Calculated properties

Compound  Symmetry  Case  Method  Result
cubic BaPtAs  -  conduction-band electrons  HSE06+SOC  Seebeck coefficient S at T = 600 K and doping concentration 1e+18 cm⁻³ 13 μV K⁻¹; Seebeck coefficient S at T = 600 K and doping concentration 1e+19 cm⁻³ 13 μV K⁻¹; Seebeck coefficient S at T = 600 K and doping concentration 1e+20 cm⁻³ 8 μV K⁻¹; Seebeck coefficient S at T = 600 K and doping concentration 1e+21 cm⁻³ -38 μV K⁻¹
La5Ir2Sn  I4/mcm  -  DFT-r2SCAN  NN La–Ir separation 2.95 Å; NN La–Sn separation 3.48 Å